[DFT (r2SCAN)] Sr2Pd4ZnIn3 in P-4m2: PDOS(E_F) of strontium 4d orbitals per eV per atom of Sr = 0.44, PDOS(E_F) of palladium 4d orbitals per eV per atom of Pd = 0.20, PDOS(E_F) of zinc 3d orbitals per eV per atom of Zn = 0.006, PDOS(E_F) of indium 5s orbitals per eV per atom of In = 0.070, PDOS(E_F) of indium 5p orbitals per eV per atom of In = 0.67
[DFT (r2SCAN)] Cu6AuGe in P-6m2: PDOS(E_F) of copper 3d orbitals per eV per atom of Cu = 0.11, PDOS(E_F) of gold 5d orbitals per eV per atom of Au = 0.083, PDOS(E_F) of germanium 4s orbitals per eV per atom of Ge = 0.083, PDOS(E_F) of germanium 4p orbitals per eV per atom of Ge = 0.48